Formula  Space group  Theory  Result
Tc4As3  Pnma  r2SCAN  unit-cell volume (28 atoms) 409.4 Å³
Mg2ZnSSe2  I-4m2  MACE-MPA-0 (machine-learned potential)  conventional cell volume (12 atoms) 297.0 Å³
Pd4GeSi3  No. 4  r2SCAN  cell volume V 242.0 Å³; number of atoms in the cell 16; volume per atom 15.13 Å³
GeTe  No. 156  vdW-DF3-opt2  unit cell volume (2 atoms) 60.62 Å³; volume per atom 30.31 Å³
Ge2ZrSiN4  I-4  r2SCAN  unit cell volume (16 atoms) 228.1 Å³; volume per atom 14.26 Å³
La6VN  No. 129  r2SCAN  volume of the conventional unit cell 1493 Å³; number of atoms in the cell 48
Ca3Al2O6  No. 161  r2SCAN  unit cell volume (hexagonal axes, Z = 18) 2673 Å³; volume per atom 13.50 Å³
rosiaite-type SrSb2O6  -  r2SCAN+U  volume of the conventional unit cell 130.9 Å³; number of formula units Z 1